Calculated properties

Q: What does r2SCAN meta-GGA give for tetragonal YSc₂MgC [P4/mmm, tetragonal]?
A: The E above hull is 35 meV atom⁻¹, the E_coh is 4.66 eV atom⁻¹, the electronic density of states at the Fermi level N(EF) is 0.66 per eV per atom, the band-structure Sommerfeld coefficient γ_band is 7.75 mJ/(mol K²) and the theoretical density is 3.36 g/cm³.